DFT results

ZrNiP2 (P4/nmm)
functional: PBEsol+DMFT at 600 K with a fixed double counting
share of the density of states projected onto magnetic ions at the poorer gap edge in dynamical mean-field theory (0 if there is no gap or a wide band sets it): 0.00 %
electronic heat capacity coefficient by DMFT: 2.52 mJ/(mol K²)

Nb2VC2 (R-3m), double counting: fixed, bands: r2scan, kelvin: 600
functional: r2SCAN+DMFT at 600 K with a fixed double counting
share of the density of states projected onto magnetic ions at the poorer gap edge in dynamical mean-field theory (0 if there is no gap or a wide band sets it): 0.00 %
electronic heat capacity coefficient by DMFT: 5.15 mJ/(mol K²)

TiNbMn4 (P63mc), double counting: fixed, bands: r2scan, kelvin: 600
functional: r2SCAN+DMFT at 600 K with a fixed double counting
share of the density of states projected onto magnetic ions at the poorer gap edge in dynamical mean-field theory (0 if there is no gap or a wide band sets it): 0.00 %
electronic heat capacity coefficient by DMFT: 43.8 mJ/(mol K²)

FeSi2 (Fm-3m)
functional: PBEsol+DMFT at 600 K with a fixed double counting
share of the density of states projected onto magnetic ions at the poorer gap edge in dynamical mean-field theory (0 if there is no gap or a wide band sets it): 0.00 %
electronic heat capacity coefficient by DMFT: 9.3 mJ/(mol K²)

Zr2Mo2C3 (R-3m), double counting: fixed, bands: r2scan, kelvin: 600
functional: r2SCAN+DMFT at 600 K with a fixed double counting
share of the density of states projected onto magnetic ions at the poorer gap edge in dynamical mean-field theory (0 if there is no gap or a wide band sets it): 0.00 %
electronic heat capacity coefficient by DMFT: 8.4 mJ/(mol K²)

Cr3Co2SiC (Fd-3m), double counting: fixed, bands: r2scan, kelvin: 600
functional: r2SCAN+DMFT at 600 K with a fixed double counting
share of the density of states projected onto magnetic ions at the poorer gap edge in dynamical mean-field theory (0 if there is no gap or a wide band sets it): 0.00 %
electronic heat capacity coefficient by DMFT: 35 mJ/(mol K²)

Sr4SnRuO8 (P4/mmm)
functional: PBEsol+DMFT at 600 K
share of the density of states projected onto magnetic ions at the poorer gap edge in dynamical mean-field theory (0 if there is no gap or a wide band sets it): 0.00 %
electronic heat capacity coefficient by DMFT: 29 mJ/(mol K²)

CaNi2SnAs (I4mm)
functional: r2SCAN+DMFT at 600 K with a fixed double counting
share of the density of states projected onto magnetic ions at the poorer gap edge in dynamical mean-field theory (0 if there is no gap or a wide band sets it): 0.00 %
electronic heat capacity coefficient by DMFT: 8.55 mJ/(mol K²)

delta-titanium nitride (TiN)
functional: r2SCAN+DMFT at 600 K with a fixed double counting
share of the density of states projected onto magnetic ions at the poorer gap edge in dynamical mean-field theory (0 if there is no gap or a wide band sets it): 0.00 %
electronic heat capacity coefficient by DMFT: 2.2 mJ/(mol K²)
experiment: Sommerfeld coefficient 3.3 mJ/(mol K²) (B1, low-temperature specific heat)

Sc3Co2Ge3 (Cmcm)
functional: PBEsol+DMFT at 600 K with a fixed double counting
share of the density of states projected onto magnetic ions at the poorer gap edge in dynamical mean-field theory (0 if there is no gap or a wide band sets it): 0.00 %
electronic heat capacity coefficient by DMFT: 15.36 mJ/(mol K²)

TiCoSi (Pnma)
functional: r2SCAN+DMFT at 600 K with a fixed double counting
share of the density of states projected onto magnetic ions at the poorer gap edge in dynamical mean-field theory (0 if there is no gap or a wide band sets it): 0.00 %
electronic heat capacity coefficient by DMFT: 7.62 mJ/(mol K²)

CsTaTe3 (P63/mmc)
functional: PBEsol+DMFT at 600 K with a fixed double counting
share of the density of states projected onto magnetic ions at the poorer gap edge in dynamical mean-field theory (0 if there is no gap or a wide band sets it): 0.00 %
electronic heat capacity coefficient by DMFT: 2.90 mJ/(mol K²)

ZrNi4As2 (P42/mnm)
functional: PBEsol+DMFT at 600 K with a fixed double counting
share of the density of states projected onto magnetic ions at the poorer gap edge in dynamical mean-field theory (0 if there is no gap or a wide band sets it): 0.00 %
electronic heat capacity coefficient by DMFT: 22.26 mJ/(mol K²)

1T-vanadium disulfide (VS2) (P-3m1)
functional: r2SCAN+DMFT at 600 K with a fixed double counting
share of the density of states projected onto magnetic ions at the poorer gap edge in dynamical mean-field theory (0 if there is no gap or a wide band sets it): 0.00 %
electronic heat capacity coefficient by DMFT: 9.6 mJ/(mol K²)

V3Rh2 (I4/mmm), double counting: fixed, bands: pbesol, kelvin: 600
functional: PBEsol+DMFT at 600 K with a fixed double counting
share of the density of states projected onto magnetic ions at the poorer gap edge in dynamical mean-field theory (0 if there is no gap or a wide band sets it): 0.00 %
electronic heat capacity coefficient by DMFT: 16.5 mJ/(mol K²)

Fe9Al13Ge2 (C2/m), double counting: fixed, bands: pbesol, kelvin: 600
functional: PBEsol+DMFT at 600 K with a fixed double counting
share of the density of states projected onto magnetic ions at the poorer gap edge in dynamical mean-field theory (0 if there is no gap or a wide band sets it): 0.00 %
electronic heat capacity coefficient by DMFT: 14 mJ/(mol K²)